Simulation summary

Calculations on Zr4CN3 (P4/mmm) with DFT (PBEsol) yield an intrinsic resistivity at 300 K of 14.6 μΩ-cm.
Calculations on AlB2 (P6/mmm) with DFT (PBEsol) yield an intrinsic resistivity at 300 K of 3.7 μΩ-cm.
Measurements on unstrained ZrB2 (P6/mmm) find a resistivity of 9 μΩ cm. Calculations on AlB2-type ZrB2 (-2.4% biaxial strain in the (11-20) plane) with r2SCAN meta-GGA yield an intrinsic resistivity at 300 K of 4.5 μΩ-cm.
Measurements on Rb (Im-3m) find a resistivity of 13.1 μΩ cm (bcc, 298 K). Calculations on body-centered cubic Rb with DFT (PBEsol) yield an intrinsic resistivity at 300 K of 13.7 μΩ-cm.
Calculations on Ti2TaRu3 (P4/mmm) with DFT (PBEsol) yield an intrinsic resistivity at 300 K of 28.4 μΩ-cm.
Calculations on L12 ScAl3 (Pm-3m) with DFT (PBEsol) yield an intrinsic resistivity at 300 K of 6.4 μΩ-cm.
Experimentally, unstrained NbC (Fm-3m) has a resistivity of 35 μΩ cm (298 K). With r2SCAN meta-GGA, we obtain for NbC (P63/mmc) (on the lattice of NbN) an intrinsic resistivity at 300 K of 45.4 μΩ-cm.
With r2SCAN meta-GGA, we obtain for TiW7 (Im-3m) an intrinsic resistivity at 300 K of 5.6 μΩ-cm.
Calculations on MgRuGe (P4/nmm) with DFT (PBEsol) yield an intrinsic resistivity at 300 K of 22.8 μΩ-cm.
With DFT (PBEsol), we obtain for Hf2ZrC3 (P-3m1) an intrinsic resistivity at 300 K of 14.8 μΩ-cm.
With DFT (PBEsol), we obtain for LiTiSe2 (P-3m1) (on the lattice of LiTiS2) (remark: doubtful) an intrinsic resistivity at 300 K of 58.1 μΩ-cm.
Calculations on Li4H (R-3m) with r2SCAN meta-GGA yield an intrinsic resistivity at 300 K of 13.2 μΩ-cm.